Computed values

* Ca2Au4Ga3Sn [P-4m2]: DFT (r2SCAN) C11 108 GPa, C12 45.6 GPa, C13 79.6 GPa, C33 116 GPa, C44 19.3 GPa, C66 17.4 GPa
* diamond-cubic germanium, He_i diffusion, net charge 0: DFT (r2SCAN) migration energy Em for 3D transport 0.62 eV
* LaAu3Ga7 [R-3c]: DFT (r2SCAN) energy width ΔE of the hyperbolic window 0.00 eV, mean imaginary part of the interband dielectric function from 800 to 2500 nm 51
* Sr4Sb2O [I4mm], (100) slab, thickness t = 4.9 Å: AM05 surface ionization potential (IP) 1.84 eV
* InGa2N3 [Cmc2_1], nitrogen interstitial, assuming phase equilibrium with the bulk decomposition products: r2SCAN with HSE06 band edges (remark: further charges may be stable) E_form (EF at midgap) 3.53 eV
* BaAgScS3 [P2_1/m], n-type conduction: HSE06+SOC Seebeck coefficient α for a doping density of 1e+18/cm³ at 600 K -538 uV/K, Seebeck coefficient α for a doping density of 1e+19/cm³ at 600 K -341 uV/K, Seebeck coefficient α for a doping density of 1e+20/cm³ at 600 K -157 uV/K, Seebeck coefficient α for a doping density of 1e+21/cm³ at 600 K -39 uV/K
* GaAl3P2Bi2 [R3m], biaxially strained by +1.5% in the (0001) plane, cell otherwise fixed: SG4 lowest q = 0 optical phonon frequency ν_opt (minus sign if imaginary) 24.45 cm^-1
* BaLa2O4 [Cmcm]: DFT (r2SCAN) Ba-site Vzz 7.85 ×10²¹ V/m², Ba quadrupolar asymmetry parameter ηQ 0.56, abs(CQ) for Ba 44.8 MHz, highest nuclear quadrupole resonance frequency of barium 23.5 MHz, La-site Vzz 13.8 ×10²¹ V/m², La quadrupolar asymmetry parameter ηQ 0.97